Compound, Symmetry, Theory, Remark, Result
SrCaSn2O6, Pmn21, HSE06, -, calculated band gap 3.8 eV
Zr₆RuIn, R3̄, r2SCAN, "metallic, and in good metals electrons carry most of the heat", bulk over shear modulus 1.96; longitudinal sound speed 4.72 km/s; transverse sound speed 2.60 km/s; mean sound speed 2.90 km/s; Debye temperature 310 K; minimum lattice thermal conductivity 0.71 W/(m K)